body-centered cubic Li was studied in DFT-PBE, where its conventional cell volume equals 40.64 Å³ and its number of atoms in the cell equals 2. C7H8N2O3S in P-1, No. 2 was studied in r2SCAN+rVV10, where its conventional cell volume (Z = 2) equals 392.3 Å³. BaSrTi2O6 in P4/mmm, No. 123 was studied in DFT-HSE06, where its conventional cell volume equals 121.9 Å³ and its number of atoms in the cell equals 10. Within PET-OMat-S (machine-learned potential), WMnNiAl in F-43m is found to have a conventional cell volume (16 atoms) of 206.4 Å³. Na3LaCe2Se6 in C2/m, No. 12 was studied in r2SCAN+rVV10, where its conventional cell volume equals 662.6 Å³, its number of formula units Z equals 2 and its volume per atom equals 27.61 Å³. Ta3Hf2MnSb2 in Pm, No. 6 was studied in SevenNet-0 (machine-learned potential), where its conventional cell volume (Z = 1) equals 151.1 Å³. AlGa3O6 in R3, No. 146 was studied in SevenNet-0 (machine-learned potential), where its conventional cell volume (hexagonal axes, 30 atoms) equals 291.9 Å³. Within DFT-r2SCAN, Rb2PtF6 in P-3m1 is found to have a conventional cell volume of 146.2 Å³ and a number of atoms in the cell of 9. HfFeIrTl in F-43m was studied in DFT-HSE06, where its conventional cell volume (16 atoms) equals 262.0 Å³ and its volume per atom equals 16.37 Å³. Within r2SCAN+rVV10, Cs4SnTe4 in P-43m, No. 215 is found to have a conventional cell volume of 441.4 Å³ and a number of atoms in the cell of 9. GeV(BO3)2 in R-3, No. 148 was studied in r2SCAN+U, where its conventional cell volume (hexagonal axes) equals 269.1 Å³ and its number of formula units Z equals 3. Within r2SCAN+rVV10, beta-HfNBr in R-3m is found to have a conventional cell volume (hexagonal axes, Z = 6) of 329.8 Å³ and a volume per atom of 18.32 Å³. Li2CuBr2Cl in P-3m1, No. 164 was studied in r2SCAN+rVV10, where its conventional cell volume (12 atoms) equals 261.7 Å³ and its volume per atom equals 21.81 Å³. Within DFT-PBEsol, PbZnSnSe4 in I-4, No. 82 is found to have a conventional cell volume (14 atoms) of 425.0 Å³. phenacite-type Ge3N4 was studied in DFT-HSE06, where its conventional cell volume equals 172.1 Å³ and its number of atoms in the cell equals 14. Within DFT-PBEsol, GaFeN2 in P-4m2, No. 115 is found to have a conventional cell volume (Z = 1) of 41.75 Å³. ReAl in P4/nmm, No. 129 was studied in DFT-r2SCAN, where its conventional cell volume (4 atoms) equals 56.32 Å³. TaMo3Se4S2Te2 in Cm was studied in rVV10, where its conventional cell volume equals 536.7 Å³, its number of formula units Z equals 2 and its volume per atom equals 22.36 Å³. Within SevenNet-0 (machine-learned potential), Li4NH in I41/a, No. 88 is found to have a conventional cell volume of 235.4 Å³ and a number of atoms in the cell of 24. Ba2PdAu3Zn4 in P-4m2 was studied in DFT-r2SCAN, where its conventional cell volume equals 222.2 Å³ and its number of atoms in the cell equals 10. Within rVV10, TaVMoS6 in P3m1 is found to have a conventional cell volume (9 atoms) of 168.5 Å³. Zr2RhH2 in I4/mmm, No. 139 was studied in DFT-r2SCAN, where its conventional cell volume equals 125.9 Å³ and its number of atoms in the cell equals 10. MnP-type FeP was studied in DFT-r2SCAN, where its conventional cell volume equals 90.72 Å³, its number of atoms in the cell equals 8 and its volume per atom equals 11.34 Å³. Within SevenNet-l3i5 (machine-learned potential), La in Im-3m, No. 229 is found to have a conventional cell volume (2 atoms) of 74.97 Å³ and a volume per atom of 37.49 Å³.